Simulation summary

1. MgAu8In2 (C2/m): DFT (r2SCAN) E above hull 24 meV per atom, cohesive energy 3.31 eV per atom, DOS at E$_F$ 0.25 per eV per atom, bare Sommerfeld coefficient 6.4 mJ/(mol K²), mass per unit volume 15.14 g/cm^3, formation enthalpy with spin-orbit coupling -0.232 eV per atom
2. Nb3AuN (Cmcm): DFT (r2SCAN) E above hull 56 meV per atom, cohesive energy 6.15 eV per atom, DOS at E$_F$ 0.61 per eV per atom, bare Sommerfeld coefficient 7.25 mJ/(mol K²), mass per unit volume 10.62 g/cm^3, formation enthalpy with spin-orbit coupling -0.670 eV per atom
3. filled skutterudite CaRu$_4$Sb$_{12}$: DFT (r2SCAN) E above hull 5 meV per atom, cohesive energy 3.73 eV per atom, DOS at E$_F$ 0.51 per eV per atom, bare Sommerfeld coefficient 20.6 mJ/(mol K²), mass per unit volume 7.77 g/cm^3, formation enthalpy with spin-orbit coupling -0.324 eV per atom
4. Y$_5$Si$_2$Sb (I4/mcm, #140): DFT (r2SCAN) E above hull 34 meV per atom, cohesive energy 4.93 eV per atom, DOS at E$_F$ 0.71 per eV per atom, bare Sommerfeld coefficient 13.28 mJ/(mol K²), mass per unit volume 5.01 g/cm^3, formation enthalpy with spin-orbit coupling -0.865 eV per atom
5. Zr$_2$InC MAX phase: DFT (r2SCAN) E above hull 0.0 meV per atom, cohesive energy 6.18 eV per atom, DOS at E$_F$ 0.26 per eV per atom, bare Sommerfeld coefficient 2.40 mJ/(mol K²), mass per unit volume 6.98 g/cm^3 [experiment: density = 7.1 g/cm³ (theoretical density from lattice parameters)]
6. La$_2$Rh$_3$AuSn$_4$ (P-4m2, #115): DFT (r2SCAN) E above hull 33 meV per atom, cohesive energy 4.83 eV per atom, DOS at E$_F$ 0.66 per eV per atom, bare Sommerfeld coefficient 15.5 mJ/(mol K²), mass per unit volume 9.30 g/cm^3, formation enthalpy with spin-orbit coupling -0.764 eV per atom
7. ZrMnNiSi$_2$ (I-4m2, #119): DFT (r2SCAN) E above hull 74 meV per atom, cohesive energy 5.24 eV per atom, DOS at E$_F$ 0.55 per eV per atom, bare Sommerfeld coefficient 6.50 mJ/(mol K²), mass per unit volume 6.08 g/cm^3
8. V$_3$WFe$_2$ (Cmmm, #65): DFT (r2SCAN) E above hull 61 meV per atom, cohesive energy 5.26 eV per atom, DOS at E$_F$ 0.73 per eV per atom, bare Sommerfeld coefficient 10.38 mJ/(mol K²), mass per unit volume 9.35 g/cm^3, formation enthalpy with spin-orbit coupling -0.036 eV per atom